r2SCAN+rVV10 predicts that La₄SiPBr₂ [P2/m] has an electrons per atom (filled shells, P 3p) of 3.7, a band centre from the Fermi level (filled shells, P 3p) of -2.91 eV, an electrons per atom (filled shells, Br 4p) of 5.2 and a band centre from the Fermi level (filled shells, Br 4p) of -6.24 eV. r2SCAN+rVV10 gives Sc₂Ba₂Ge₂O [I4/mmm] an electrons per atom (filled shells, Ge 4p) of 3.8, a band centre from the Fermi level (filled shells, Ge 4p) of -1.70 eV, an electrons per atom (filled shells, O 2p) of 5.0 and a band centre from the Fermi level (filled shells, O 2p) of -5.59 eV. r2SCAN gives YbZnSn [P63mc] an electrons per atom (filled shells, Yb 5d) of 2.1, a band centre from the Fermi level (filled shells, Yb 5d) of -3.72 eV, an electrons per atom (filled shells, Yb 4f) of 13.8, a band centre from the Fermi level (filled shells, Yb 4f) of -0.31 eV, an electrons per atom (filled shells, Zn 3d) of 9.9 and a band centre from the Fermi level (filled shells, Zn 3d) of -7.91 eV. r2SCAN+rVV10 gives C₁₂H₈N₆O₂S [C2/c] an electrons per atom (filled shells, C 2p) of 2.8, a band centre from the valence band top (filled shells, C 2p) of -4.39 eV, an electrons per atom (filled shells, H 1s) of 0.7, a band centre from the valence band top (filled shells, H 1s) of -5.28 eV, an electrons per atom (filled shells, O 2p) of 4.7 and a band centre from the valence band top (filled shells, O 2p) of -4.17 eV. r2SCAN predicts that MnCuBi₂S₅ [Cmc2₁] has an electrons per atom (filled shells, Bi 6s) of 1.9, a band centre from the Fermi level (filled shells, Bi 6s) of -10.77 eV, an electrons per atom (filled shells, Bi 6p) of 2.2, an electrons per atom (filled shells, Cu 3d) of 9.6, a band centre from the Fermi level (filled shells, Cu 3d) of -2.25 eV and an electrons per atom (filled shells, Mn 3d) of 5.3. r2SCAN gives LaMg2CrN4 [Pmn21] an electrons per atom (filled shells, N 2p) of 4.3 and a band centre from the valence band top (filled shells, N 2p) of -3.61 eV. r2SCAN gives Pd₃Ni₄W [I4/mmm] an electrons per atom (filled shells, W 5d) of 4.9, a band centre from the Fermi level (filled shells, W 5d) of -3.69 eV, an electrons per atom (filled shells, Ni 3d) of 8.8, a band centre from the Fermi level (filled shells, Ni 3d) of -1.93 eV, an electrons per atom (filled shells, Pd 4d) of 9.3 and a band centre from the Fermi level (filled shells, Pd 4d) of -3.45 eV. r2SCAN gives Ga₂MoTi₃C₂ [P3m1] an electrons per atom (filled shells, Ga 4p) of 2.2, a band centre from the Fermi level (filled shells, Ga 4p) of -2.87 eV, an electrons per atom (filled shells, C 2p) of 3.3 and a band centre from the Fermi level (filled shells, C 2p) of -4.06 eV. r2SCAN+rVV10 gives C₂₁H₁₆N₂ [P1̄] an electrons per atom (filled shells, C 2p) of 2.8, a band centre from the valence band top (filled shells, C 2p) of -5.10 eV, an electrons per atom (filled shells, H 1s) of 0.7, a band centre from the valence band top (filled shells, H 1s) of -6.15 eV, an electrons per atom (filled shells, N 2p) of 3.7 and a band centre from the valence band top (filled shells, N 2p) of -4.61 eV. r2SCAN+U predicts that WCr₂F₈ [P1̄] has an electrons per atom (filled shells, Cr 3d) of 4.3, a band centre from the valence band top (filled shells, Cr 3d) of -1.53 eV, an electrons per atom (filled shells, W 5d) of 3.3, a band centre from the valence band top (filled shells, W 5d) of -5.03 eV, an electrons per atom (filled shells, F 2p) of 5.6 and a band centre from the valence band top (filled shells, F 2p) of -6.07 eV. r2SCAN predicts that CrMn6GaN2 [P4/mmm] has an electrons per atom (filled shells, Cr 3d) of 4.9, a band centre from the Fermi level (filled shells, Cr 3d) of -2.57 eV, an electrons per atom (filled shells, Mn 3d) of 5.6, a band centre from the Fermi level (filled shells, Mn 3d) of -3.16 eV, an electrons per atom (filled shells, Ga 4s) of 1.4 and a band centre from the Fermi level (filled shells, Ga 4s) of -7.11 eV. r2SCAN predicts that SrRuRhP2 [I-4m2] has an electrons per atom (filled shells, Ru 4d) of 7.5, a band centre from the Fermi level (filled shells, Ru 4d) of -3.32 eV, an electrons per atom (filled shells, Rh 4d) of 8.3, a band centre from the Fermi level (filled shells, Rh 4d) of -3.84 eV, an electrons per atom (filled shells, P 3p) of 3.7 and a band centre from the Fermi level (filled shells, P 3p) of -4.67 eV.